{"compound": "Rh4P3Te5", "space_group": "R3", "system": "(10-11)-oriented surface", "method": "PET-MAD, on a structure that it relaxed and DFT didn't", "adsorption energy of C by a learned potential, which relaxed the structure [eV]": 3.56, "adsorption energy of CH3 by a learned potential, which relaxed the structure [eV]": -0.33, "adsorption energy of C less that of CH3 by a learned potential, which relaxed the structure [eV]": 3.88}